Computed values

| Formula | Symmetry | Functional | Result |
|---|---|---|---|
| YPdIn6 | P4/mmm | r²SCAN | unit cell volume (Z = 1) 196.6 Å³ |
| Pd2Cu9Au2Zn3Sb2 | P4mm | r²SCAN | unit cell volume 260.1 Å³; number of formula units Z 1 |
| KRhSe2 | R-3m | revTPSS | conventional cell volume (hexagonal axes) 274.3 Å³; number of atoms in the cell 12; volume per atom 22.86 Å³ |
| LaAg2HgSi | I4mm | GGA-PBEsol | conventional cell volume (Z = 2) 212.1 Å³ |
| B2 HfCo | Pm-3m | r²SCAN | unit cell volume 31.62 Å³; number of atoms in the cell 2 |
| Eu2Pd3AuGa4 | P4mm | r²SCAN | volume of the conventional unit cell (Z = 1) 197.1 Å³ |
| SrAg2GaSi | I4mm | r2SCAN+D3(BJ)-ATM | cell volume V 206.6 Å³; number of atoms in the cell 10 |
| Hf3ScTi4P4 | I4mm | MACE-MPA-0 (machine-learned potential) | cell volume (Z = 2) 385.4 Å³ |
| RbAuCl3 | C2/m | r2SCAN+rVV10 | conventional cell volume 575.4 Å³; number of atoms in the cell 20 |
| Cd5MgS6 | Cm | r²SCAN | unit cell volume 598.5 Å³; number of atoms in the cell 24 |
| Sn3GeO8 | Immm | GGA-PBE | unit cell volume 285.2 Å³; number of formula units Z 2; volume per atom 11.88 Å³ |
| Nb2Mo8CuPtAl4 | Cm | r2SCAN+D3(BJ) | volume of the conventional unit cell (Z = 2) 484.4 Å³ |
| TbFeSi2 | Cmcm | r²SCAN | unit cell volume (Z = 4) 268.6 Å³ |
| Ba2RhIrSn4 | Amm2 | r²SCAN | cell volume (Z = 2) 429.4 Å³ |
| Ag2ZnI4 | I-42m | r2SCAN+rVV10 | cell volume V (Z = 2) 493.2 Å³ |
| wurtzite AlAs | - | r²SCAN | volume of the conventional unit cell 91.48 Å³; number of formula units Z 2 |
| Sc2In2GaN5 | Cm | PET-OMat-S (machine-learned potential) | unit-cell volume 235.8 Å³; number of formula units Z 2 |
| CsNaCaI3Br | Pmc21 | r²SCAN | volume of the unit cell (28 atoms) 1123 Å³ |
| Be2Mg3Se5 | R3m | HSE | cell volume (hexagonal axes, Z = 3) 673.4 Å³ |
| Sr2MnTaO6 | C2/m | r2SCAN+U | conventional cell volume 251.2 Å³; number of formula units Z 2 |
| CsCaInBr6 | P312 | GGA-PBEsol | unit cell volume 358.6 Å³; number of formula units Z 1; volume per atom 39.85 Å³ |
| LiZr2Te3 | P63/mmc | r2SCAN+rVV10 | unit cell volume (12 atoms) 292.3 Å³; volume per atom 24.36 Å³ |
| GeSi4C4Sn | I-4 | PET-OMAD-S (machine-learned potential) | unit cell volume 261.2 Å³; number of formula units Z 2 |
| TiBeSi | P-6m2 | r²SCAN | unit cell volume 37.83 Å³; number of atoms in the cell 3 |